Calculated properties

With r2SCAN, we obtain for NaPrW2O8 (C2/m) a hole mass (at 11° from the normal to the bc plane) of 3.8 m_e, a hole mass (along b) of 5.8 m_e and a hole mass (at 11° from c) of 44 m_e.

Calculations on SbF5 (C2/c) with r2SCAN+rVV10 yield a hole mass (along b) of 14 m_e, a hole mass (at 10° from the normal to the bc plane) of 15 m_e and a hole mass (at 10° from c) of 29 m_e.

With r2SCAN+rVV10, we obtain for At2 Si1 Sm2 (R-3m, No. 166) a hole mass (in the ab plane) of 0.51 m_e and a hole mass (along c) of 3.8 m_e.

Calculations on Cr1 F5 Mg1 S1 (P-1, No. 2) with r2SCAN+U yield a hole mass (along a) of 0.42 m_e.

Calculations on PdPtBr6 (P-31m) with r2SCAN+rVV10 yield a hole mass (in the ab plane) of 8.0 m_e and a hole mass (along c) of 3.4 m_e.

Calculations on Ge1 Mn1 Na2 O4 (Pc, No. 7) with r2SCAN+U yield a hole mass (at 22° from the normal to the bc plane) of 17 m_e and a hole mass (at 2° from [10−1]) of 29 m_e.

Calculations on Fe7 Mn1 O32 P8 (Pm, No. 6) with r2SCAN+U yield a hole mass (along a) of 10 m_e and a hole mass (along b) of 44 m_e.

Calculations on Ca1 O4 Si1 Zn1 (Cmcm, No. 63) with r2SCAN yield a hole mass (along a) of 2.2 m_e, a hole mass (along c) of 3.1 m_e and a hole mass (along b) of 42 m_e.

With r2SCAN+U, we obtain for Sr3CaV4O12 (Cm) a hole mass (along b) of 2.5 m_e, a hole mass (at 19° from c) of 4.5 m_e and a hole mass (at 19° from the normal to the bc plane) of 44 m_e.

With r2SCAN, we obtain for Al1 Pd2 Sb1 Ti2 (I-42d, No. 122) a hole mass (in the ab plane) of 1.9 m_e and a hole mass (along c) of 2.2 m_e.

Calculations on tetragonal double perovskite Sr2GaSbO6 with r2SCAN yield a hole mass (in the ab plane) of 2.6 m_e and a hole mass (along c) of 1.1 m_e.

With r2SCAN, we obtain for Ag4HgGe2S7 (Cc) a hole mass (along b) of 1.0 m_e, a hole mass (at 5° from c) of 1.2 m_e and a hole mass (at 5° from the normal to the bc plane) of 7.6 m_e.

With r2SCAN+rVV10, we obtain for Be1 Te2 Zn1 (P3m1, No. 156) a hole mass (in the ab plane) of 0.55 m_e and a hole mass (along c) of 1.1 m_e.

Calculations on Co1 Na2 O6 Te1 (Cc, No. 9) with r2SCAN+U yield a hole mass (along b) of 14 m_e and a hole mass (along a) of 25 m_e.

Calculations on Am1 Ca1 Mg1 Nb1 O6 (Pc, No. 7) with r2SCAN yield a hole mass (at 20° from [101]) of 3.4 m_e, a hole mass (at 15° from [10−1]) of 5.5 m_e and a hole mass (along b) of 5.8 m_e.

With r2SCAN+U, we obtain for O6 Sc1 V1 Y2 (R3, No. 146) a hole mass (along c) of 16 m_e.

Calculations on Hf1 Mg1 O3 (Pnma, No. 62) with r2SCAN yield a hole mass (along a) of 0.74 m_e, a hole mass (along b) of 1.0 m_e and a hole mass (along c) of 2.2 m_e.

Calculations on Cl5 F1 Re1 Tl2 (I4mm, No. 107) with r2SCAN+rVV10 yield a hole mass (in the ab plane) of 3.8 m_e and a hole mass (along c) of 2.2 m_e.

Calculations on H1 La1 Se1 (P63/mmc, No. 194) with r2SCAN yield a hole mass (in the ab plane) of 0.55 m_e and a hole mass (along c) of 3.7 m_e.

With r2SCAN+rVV10, we obtain for La2 O7 Pb4 (P-1, No. 2) a hole mass (at 11° from [101]) of 1.3 m_e, a hole mass (at 16° from the normal to the ac plane) of 2.6 m_e and a hole mass (at 16° from [10−1]) of 4.5 m_e.

Calculations on C4 O4 Pb1 (I41/amd, No. 141) with r2SCAN yield a hole mass (in the ab plane) of 0.98 m_e and a hole mass (along c) of 2.5 m_e.

Calculations on N2 Pt1 Se2 (C2/m, No. 12) with r2SCAN+rVV10 yield a hole mass (along a) of 2.8 m_e and a hole mass (along b) of 3.1 m_e.

Calculations on Ce1 Rb1 Sc1 Se5 (Cmcm, No. 63) with r2SCAN+rVV10 yield a hole mass (along c) of 0.57 m_e, a hole mass (along b) of 0.61 m_e and a hole mass (along a) of 2.3 m_e.

With r2SCAN+rVV10, we obtain for Bi1 Br6 Cs1 Na2 (R3, No. 146) a hole mass (in the ab plane) of 5.7 m_e and a hole mass (along c) of 3.9 m_e.